At the DFT (PBEsol) level, GaVTiC [P6̄m2] shows a ρ(300 K) of 35.8 μΩ-cm.